At the HSE06 level, La5O2NS4 (space group C2/m) shows a total spin moment per formula unit of 0.00 μB.